| Crystal | Symmetry | Theory | Longest B bond length in the first coordination shell [angstrom] |
|---|---|---|---|
| AlB₂P₂As | Imm2 | DFT-HSE06 | 2.084 |